Boltzmann equation in r2SCAN+U predicts that MnV2O5 [No. 63] (temperature: 300) (remark: without scattering by spins) has a mean phonon thermal conductivity κph at 300 K calculated using r2SCAN with a Hubbard U correction of 4.18 W/m·K, a smallest principal value of the lattice thermal conductivity tensor at 300 K from the Boltzmann transport equation with r²SCAN+U of 2.97 W/m·K and a κL,max/κL,min at 300 K from the r²SCAN+U phonon BTE of 1.78.